Calculated properties

compound  space group  system  theory  remark  result
trigonal SiC  P3m1  electrons  r2SCAN+SOC  -  highest power factor over relaxation time (300 K) 9.3 ×10¹⁰ W/(m K² s); highest power factor over relaxation time (600 K) 25 ×10¹⁰ W/(m K² s); highest power factor over relaxation time (900 K) 41 ×10¹⁰ W/(m K² s)
trigonal Zn2MgP2  P-3m1  electrons  r2SCAN+SOC  The undoped crystal's own electrons and holes change the coefficient by 10 μV/K or more up to 10¹⁸ per cm³ at 900 K, and the second set's often at heavier doping and lower temperature too. Those values hang on the gap, and on giving electrons and holes the same relaxation time. r2SCAN usually makes a gap too narrow. HSE06 gives these bands a gap of 1.22 eV  highest power factor over relaxation time (with a coefficient of at least 100 microvolt per K, 300 K) 14 ×10¹⁰ W/(m K² s)